Simulation summary

Zn2InGa6 (C2/m) by r²SCAN -> computed energy gap 0.00 eV
SiN2 (Pa-3, No. 205), ε_[001] = -1.2%, uniaxial by HSE06 -> computed energy gap 6.94 eV
Sc2FeRuIn2 (Amm2, No. 38), ε_[100] = +1.2%, uniaxial by N12-SX (remark: doubtful: the k-points may have missed a band edge, or a crossing of bands) -> computed energy gap 0.79 eV
CsKIn2Cl6 (R3, No. 146) by DD-r2SCANH -> computed energy gap 4.07 eV
C8H12N2O8Zn (P21/c, No. 14) by r2SCAN+rVV10 -> computed energy gap 1.95 eV
NaScGeS4 (Pnma, No. 62) by HSE06 -> computed energy gap 2.73 eV
Rb3MgTiBr9 (P63) by DD-r2SCANH with spin-orbit coupling -> computed energy gap 4.04 eV
HgScOSe (C2/m, No. 12) by HSE06 -> computed energy gap 1.42 eV
K3ScCl6 (R-3), +2.4% uniaxial strain along [0001] by HSE12 -> computed energy gap 6.36 eV
BaCu(SO4)2 (P-1, No. 2) by HSE06 -> computed energy gap 4.10 eV
AgP3O8 (C2/m) by HSE06 -> computed energy gap 5.10 eV
orthorhombic cadmium orthostannate, ε_[001] = +1.5%, uniaxial by AM05 -> computed energy gap 0.47 eV
Ta7W (Cmmm, No. 65) by PBEsol -> computed energy gap 0.00 eV
Ti3WIr2 (P4/mmm, No. 123) by HSE06 -> computed energy gap 0.00 eV
Sc6PtAl2 (P-62m, No. 189) by PBEsol -> computed energy gap 0.00 eV
Ga2GeTe (I-42d, No. 122) by an optimally tuned hybrid with spin-orbit coupling -> computed energy gap 0.89 eV
BaAs2Sb (C2/m) by HSE06 -> computed energy gap 0.69 eV
Mg4CuAu2 (R-3m) by r²SCAN -> computed energy gap 0.00 eV
Ag2HgAuF8 (P-1) by HSE06 -> computed energy gap 0.00 eV
Ag2FeSnS4 (Fmm2, No. 42) by HISS -> computed energy gap 2.31 eV
Mg3Te2S (Cm) by B3PW91 -> computed energy gap 2.93 eV
KVSe2 (R-3m, No. 166) by HSE06 -> computed energy gap 1.58 eV
Y2CuAgSe4 (Cm, No. 8) by evGW@r2SCAN -> computed energy gap 2.53 eV
Ta3MoN2 (P3m1, No. 156), -3% equibiaxial strain in (0001) by HISS+SOC -> computed energy gap 0.00 eV